DFT results

With SOGGA, we obtain for Ta4GaC2As [P-6m2] a cell volume V of 111.3 Å³ and a number of atoms in the cell of 8.
Calculations on SrIrCoB2 [I-4m2] with PET-OMat-S (machine-learned potential) yield a cell volume V (10 atoms) of 153.1 Å³.
Calculations on TiRu3O8 (titanium ruthenium oxide) [Immm] with PET-OMat-S (machine-learned potential) yield a cell volume V (Z = 2) of 257.6 Å³.
With r²SCAN, we obtain for BaAlSn intermetallic [P-6m2] a cell volume V of 97.68 Å³ and a number of atoms in the cell of 3.
With rev-vdW-DF2, we obtain for In3Se4 [C2/m] a cell volume V (Z = 2) of 358.4 Å³.
Calculations on TiWN2 [R-3m] with PBE yield a cell volume V (hexagonal axes, 12 atoms) of 119.0 Å³.
Calculations on InAlS3 (indium aluminum sulfide) [R3c] with PBE yield a cell volume V (hexagonal axes) of 597.3 Å³ and a number of formula units Z of 6.
Calculations on Mn6Fe2Co3Ge (manganese iron cobalt germanide) [Amm2] with PBEsol yield a cell volume V (24 atoms) of 271.6 Å³.
Calculations on Mn3SnC (manganese tin carbide) [R-3m] with PBE yield a cell volume V (hexagonal axes, 15 atoms) of 181.4 Å³.
With r2SCAN+rVV10, we obtain for NaLiPuCl6 (sodium lithium plutonium chloride) [P-31c] a cell volume V of 450.9 Å³ and a number of formula units Z of 2.
Calculations on CaSeTeY [R3m] with r²SCAN yield a cell volume V (hexagonal axes) of 331.1 Å³ and a number of formula units Z of 3.
With r²SCAN, we obtain for GeSiW [I4mm] a cell volume V of 85.35 Å³ and a number of atoms in the cell of 6.
Calculations on YScN2 (yttrium scandium nitride) [C2/m] with PBE yield a cell volume V of 211.6 Å³ and a number of formula units Z of 4.
Calculations on MgNiTi2O6 (magnesium nickel titanium oxide) [R3] with PBEsol yield a cell volume V (hexagonal axes, Z = 3) of 299.9 Å³.
With PBE+D3(BJ), we obtain for Br2CuF2Sb [P4mm] a cell volume V (6 atoms) of 118.3 Å³.
With r²SCAN, we obtain for HfV2MoO6 (hafnium vanadium molybdenum oxide) [R3] a cell volume V (hexagonal axes) of 322.7 Å³ and a number of formula units Z of 3.
With HSE06, we obtain for Ba5OSb2Se [P4/mmm] a cell volume V (Z = 1) of 333.8 Å³.
Calculations on Pr2Zn2Al4SiGe [Amm2] with PET-OMat-S (machine-learned potential) yield a cell volume V (20 atoms) of 389.7 Å³.
Calculations on infinite-layer CuO2Sr with PBEsol yield a cell volume V (Z = 1) of 52.03 Å³.
Calculations on CdPbS2 (cadmium lead sulfide) [P4/mmm] with r²SCAN yield a cell volume V of 94.16 Å³ and a number of formula units Z of 1.
Calculations on Eu2Au4AgSn3 intermetallic [P-4m2] with r²SCAN yield a cell volume V (10 atoms) of 240.3 Å³.
With PET-OMAD-S (machine-learned potential), we obtain for Cd3Zn2Te5 [I-4m2] a cell volume V of 633.2 Å³, a number of formula units Z of 2 and a volume per atom of 31.66 Å³.
With r²SCAN, we obtain for CaAg2Si2 (calcium silver silicide) [I4/mmm] a cell volume V (10 atoms) of 190.6 Å³.
With r2SCAN+rVV10, we obtain for BiS2TeY [R3m] a cell volume V (hexagonal axes, Z = 3) of 420.3 Å³.